First-principles data

Cd1 Hg3 S5 Sn1 (R3m) / SevenNet-l3i5+D3(BJ) (machine-learned potential) / cell volume V (hexagonal axes, Z = 3): 818.7 Å³